Computed values

Crystal & Symmetry & Functional & Magnetic moment per formula unit [μB] \\
\hline
CoNi$_5$ & Cmmm & HSEsol & 5.94 \\
spinel MgS$_4$Sc$_2$ & - & PBE & 0.00 \\
Ba$_2$NbO$_6$Ru & P4/mmm & LDA & 0.46 \\
BaNbO$_6$Ta & P2/m & r²SCAN & 0.00 \\
ZrI2 & P63/mmc & r2SCAN+rVV10 & 0.00 \\
GePd$_5$Zr & P4/mmm & r²SCAN & 0.00 \\
CaCo2Si3 & I4/mmm & r2SCAN+rVV10 & 0.00 \\
BSeBr & Cc & r2SCAN+D4 & 0.00 \\